Simulation summary

When ScRhPdCu (Pmmm) is calculated with r2SCAN, the magnitude of the Cu quadrupole coupling constant is 15.7 MHz and the highest ν_NQR(Cu) is 8.12 MHz.

When V₁₀Ge₆C (P3̄1m, #162) is calculated with r2SCAN, the V_zz(Ge) is -9.48 ×10²¹ V/m², the EFG asymmetry parameter η at the Ge site is 0.90, the magnitude of the Ge quadrupole coupling constant is 45.0 MHz, the highest ν_NQR(Ge) is 6.98 MHz, the V_zz(C) is -0.37 ×10²¹ V/m² and the EFG asymmetry parameter η at the C site is 0.00.

We ran r2SCAN on a neutral oxygen monovacancy in Sm₂BeGa₂O₇ (P4̄2₁m, #113) (O-rich) and found that its formation energy is 4.24 eV.

We ran r2SCAN on MnPd3O8 (R-3m) (at 300 K) and found that its κ_L along a is 70 W/m·K, its κ_L,b is 70 W/m·K and its c-axis lattice thermal conductivity is 67 W/m·K.

When Pd8BiTe2 (C2/m) is calculated with r2SCAN, the formation energy is -0.27 eV/atom.

When Mo₂NiPt(112) surface (Pmma, #51) (no spin) is calculated with r2SCAN, the E_surf is 2.66 J/m².

When Sc₃TiNi₈ (R3m, #160) is calculated with r2SCAN, the bulk resistivity times mean free path along the axis where the product is largest is 20.2 ×10⁻¹⁶ Ω m².

When HgGa2Te3Se (P1) is calculated with r2SCAN+rVV10, the energy above the ground-state hull is 11 meV/atom, the cohesive energy (E_coh) is 2.83 eV/atom, the crystal density is 6.28 g/cm³ and the E_form (SOC) is -0.403 eV/atom.

When Ca₉Pb₃O₂ (P3̄m1, #164) is calculated with HSE06, the calculated smallest direct gap is 0.67 eV and the calculated E_g (with SOC) is 0.32 eV.

We ran r2SCAN and r2SCAN+rVV10 on AlAsSe₃ (C2/m, #12) and found that its static dielectric constant ε_0 is 8.7.

We ran r2SCAN+U on GaTiF₆ (P1̄, #2) and found that its electron mass 3° off the a-axis is 5.9 m0, its electron effective mass at 8° from [011̄] is 9.6 m0 and its electron effective mass at 4° from [11̄1̄] is 29 m0.

We ran r2SCAN on La₅FeZn₂ (Pbam, #55) and found that its V_zz(Fe) is 4.22 ×10²¹ V/m², its EFG asymmetry parameter η at the Fe site is 0.42, its V_zz(Zn) is -2.31 ×10²¹ V/m², its EFG asymmetry parameter η at the Zn site is 0.69, its magnitude of the Zn quadrupole coupling constant is 6.80 MHz and its highest ν_NQR(Zn) is 1.89 MHz.